DFT results

formula & space group & system & theory & E$_b$ of one added Ag atom [eV] & relaxation volume of one Ag interstitial [Å3] & change in total magnetization of the cell upon insertion of one Ag atom [Bohr magnetons] \\
\hline
GeSi3 & P-4m2 & interstitial Ag & r2SCAN & -2.64 & 12.8 & 0.00 \\